DFT (r2SCAN) gives ZrPd₅Al [P4/mmm] an unscreened plasma energy of the conduction electrons of 4.06 eV, a lowest of the three principal unscreened plasma energies of 3.31 eV, a lowest plasmon energy ħω_pl of 9.58 eV, an interband absorption onset energy of 0.68 eV, a solar absorptance αs (opaque) of 46 % and a VLT (10 nm film) of 10 %. DFT (r2SCAN) gives Ti₄ZnC₂S [P6̄m2] an unscreened plasma energy of the conduction electrons of 3.27 eV, a lowest of the three principal unscreened plasma energies of 1.55 eV, a lowest plasmon energy ħω_pl of 20.01 eV, a solar absorptance αs (opaque) of 47 %, a VLT (10 nm film) of 32 % and a hyperbolic bandwidth of 0.00 eV. r²SCAN+rVV10 predicts that Sr2PdPtBi4 [Amm2] has an unscreened plasma energy of the conduction electrons of 3.85 eV, a lowest of the three principal unscreened plasma energies of 2.35 eV, a lowest plasmon energy ħω_pl of 10.51 eV, a LSPR quality factor −ε′/ε″ (λ = 633 nm) of 0.15, a solar absorptance αs (opaque) of 44 % and a VLT (10 nm film) of 38 %. DFT (r2SCAN) predicts that Sc5Mg2RuRh2 [P4/mbm] has an unscreened plasma energy of the conduction electrons of 1.89 eV, a lowest of the three principal unscreened plasma energies of 1.42 eV, a lowest plasmon energy ħω_pl of 11.85 eV, a LSPR quality factor −ε′/ε″ (λ = 633 nm) of 0.31, a solar absorptance αs (opaque) of 40 % and a VLT (10 nm film) of 28 %. DFT (r2SCAN) predicts that La3Au2Zn9 [Immm] has an unscreened plasma energy of the conduction electrons of 3.36 eV, a lowest of the three principal unscreened plasma energies of 2.92 eV, a lowest plasmon energy ħω_pl of 12.50 eV, a LSPR quality factor −ε′/ε″ (λ = 633 nm) of 0.46, a solar absorptance αs (opaque) of 33 % and a VLT (10 nm film) of 23 %. DFT (r2SCAN) predicts that GaZr₄N₃ [P6₃/mmc] has an unscreened plasma energy of the conduction electrons of 2.91 eV, a lowest plasmon energy ħω_pl of 15.11 eV, a LSPR quality factor −ε′/ε″ (λ = 633 nm) of 0.25, a solar absorptance αs (opaque) of 36 %, a VLT (10 nm film) of 21 % and a hyperbolic bandwidth of 0.00 eV. DFT (r2SCAN) predicts that NiAl₅ [P4/mmm] has an unscreened plasma energy of the conduction electrons of 7.50 eV, a lowest of the three principal unscreened plasma energies of 5.85 eV, a lowest plasmon energy ħω_pl of 16.88 eV, a LSPR quality factor −ε′/ε″ (λ = 633 nm) of 0.81, a solar absorptance αs (opaque) of 18 % and a VLT (10 nm film) of 8 %. DFT (r2SCAN) predicts that LaRhGe₂ [Immm] has an unscreened plasma energy of the conduction electrons of 2.85 eV, a lowest of the three principal unscreened plasma energies of 1.58 eV, a lowest plasmon energy ħω_pl of 14.96 eV, a solar absorptance αs (opaque) of 49 %, a VLT (10 nm film) of 26 % and a hyperbolic bandwidth of 0.00 eV. DFT (r2SCAN) predicts that Mg₂AgAu₄In [R3̄m] has an unscreened plasma energy of the conduction electrons of 7.61 eV, a lowest of the three principal unscreened plasma energies of 7.20 eV, a LSPR quality factor −ε′/ε″ (λ = 633 nm) of 1.1, a solar absorptance αs (opaque) of 18 %, a VLT (10 nm film) of 20 % and a hyperbolic bandwidth of 0.00 eV. DFT (r2SCAN) predicts that Pt₄GaBi₅ [C2/m] has an unscreened plasma energy of the conduction electrons of 4.51 eV, a lowest of the three principal unscreened plasma energies of 3.57 eV, a lowest plasmon energy ħω_pl of 11.15 eV, a LSPR quality factor −ε′/ε″ (λ = 633 nm) of 0.29, a solar absorptance αs (opaque) of 37 % and a VLT (10 nm film) of 21 %. DFT (r2SCAN) predicts that AgCu₂TiS₄ [I4̄2m] has an unscreened plasma energy of the conduction electrons of 1.59 eV, a lowest plasmon energy ħω_pl of 17.90 eV, a solar absorptance αs (opaque) of 68 %, a VLT (10 nm film) of 47 %, a hyperbolic bandwidth of 0.00 eV and an avg. Im ε_inter for λ from 800 to 2500 nm of 7.0. DFT (r2SCAN) gives CaPd₂Sb [R3̄m] an unscreened plasma energy of the conduction electrons of 5.16 eV, a lowest of the three principal unscreened plasma energies of 2.69 eV, a lowest plasmon energy ħω_pl of 10.96 eV, a LSPR quality factor −ε′/ε″ (λ = 633 nm) of 0.66, a solar absorptance αs (opaque) of 45 % and a VLT (10 nm film) of 50 %. r²SCAN+rVV10 predicts that Y₃PtTe [P2₁/m] has an unscreened plasma energy of the conduction electrons of 1.75 eV, a lowest of the three principal unscreened plasma energies of 1.45 eV, a lowest plasmon energy ħω_pl of 13.75 eV, a LSPR quality factor −ε′/ε″ (λ = 633 nm) of 0.07, a solar absorptance αs (opaque) of 51 % and a VLT (10 nm film) of 38 %. DFT (r2SCAN) gives LaYAg [I4mm] an unscreened plasma energy of the conduction electrons of 3.61 eV, a lowest of the three principal unscreened plasma energies of 2.41 eV, a lowest plasmon energy ħω_pl of 10.87 eV, a LSPR quality factor −ε′/ε″ (λ = 633 nm) of 0.35, a solar absorptance αs (opaque) of 41 % and a VLT (10 nm film) of 28 %. DFT (r2SCAN) predicts that Ba₃Zn₂Ga₃ [C2/m] has an unscreened plasma energy of the conduction electrons of 3.03 eV, a lowest of the three principal unscreened plasma energies of 1.96 eV, a lowest plasmon energy ħω_pl of 9.77 eV, a LSPR quality factor −ε′/ε″ (λ = 633 nm) of 0.54, a solar absorptance αs (opaque) of 42 % and a VLT (10 nm film) of 40 %. DFT (r2SCAN) predicts that SrNi4Zn8 [I4/mmm] has an unscreened plasma energy of the conduction electrons of 5.29 eV, a lowest of the three principal unscreened plasma energies of 3.95 eV, a lowest plasmon energy ħω_pl of 12.72 eV, a LSPR quality factor −ε′/ε″ (λ = 633 nm) of 0.14, a solar absorptance αs (opaque) of 34 % and a VLT (10 nm film) of 25 %. DFT (r2SCAN) predicts that TiPt₈ [I4/mmm] has an unscreened plasma energy of the conduction electrons of 5.97 eV, a lowest of the three principal unscreened plasma energies of 5.83 eV, a LSPR quality factor −ε′/ε″ (λ = 633 nm) of 0.26, a solar absorptance αs (opaque) of 29 %, a VLT (10 nm film) of 12 % and a hyperbolic bandwidth of 0.00 eV. DFT (r2SCAN) gives YSc₂Al₃ [P4/mmm] an unscreened plasma energy of the conduction electrons of 3.41 eV, a lowest of the three principal unscreened plasma energies of 2.97 eV, a lowest plasmon energy ħω_pl of 14.22 eV, a LSPR quality factor −ε′/ε″ (λ = 633 nm) of 0.02, a solar absorptance αs (opaque) of 43 % and a VLT (10 nm film) of 17 %. DFT (r2SCAN) predicts that MgRh₂PdB [P4/mmm] has an unscreened plasma energy of the conduction electrons of 3.71 eV, a lowest plasmon energy ħω_pl of 15.58 eV, a LSPR quality factor −ε′/ε″ (λ = 633 nm) of 0.07, a solar absorptance αs (opaque) of 42 %, a VLT (10 nm film) of 19 % and a hyperbolic bandwidth of 0.00 eV. DFT (r2SCAN) gives CrFeRh₆ [P4/mmm] an unscreened plasma energy of the conduction electrons of 5.49 eV, a lowest of the three principal unscreened plasma energies of 5.17 eV, a lowest plasmon energy ħω_pl of 9.08 eV, a LSPR quality factor −ε′/ε″ (λ = 633 nm) of 0.63, a solar absorptance αs (opaque) of 24 % and a VLT (10 nm film) of 11 %. DFT (r2SCAN) gives Zr₂Ni₉Zn [P4/mmm] an unscreened plasma energy of the conduction electrons of 2.77 eV, a lowest of the three principal unscreened plasma energies of 2.43 eV, a lowest plasmon energy ħω_pl of 15.09 eV, a LSPR quality factor −ε′/ε″ (λ = 633 nm) of 0.16, a solar absorptance αs (opaque) of 38 % and a VLT (10 nm film) of 14 %. DFT (r2SCAN) predicts that CaAg₃Sn₃ [R3̄] has an unscreened plasma energy of the conduction electrons of 2.56 eV, a lowest of the three principal unscreened plasma energies of 2.32 eV, a lowest plasmon energy ħω_pl of 11.46 eV, a LSPR quality factor −ε′/ε″ (λ = 633 nm) of 0.32, a solar absorptance αs (opaque) of 35 % and a VLT (10 nm film) of 18 %. DFT (r2SCAN) gives cubic Laves phase LaRh₂ an unscreened plasma energy of the conduction electrons of 3.65 eV, a lowest plasmon energy ħω_pl of 10.17 eV, a LSPR quality factor −ε′/ε″ (λ = 633 nm) of 0.46, a solar absorptance αs (opaque) of 37 %, a VLT (10 nm film) of 22 % and an avg. Im ε_inter for λ from 800 to 2500 nm of 53. DFT (r2SCAN) predicts that FeRh2Pt [Pmm2] has an unscreened plasma energy of the conduction electrons of 4.81 eV, a lowest of the three principal unscreened plasma energies of 4.04 eV, a LSPR quality factor −ε′/ε″ (λ = 633 nm) of 0.47, a solar absorptance αs (opaque) of 27 %, a VLT (10 nm film) of 11 % and a hyperbolic bandwidth of 0.00 eV.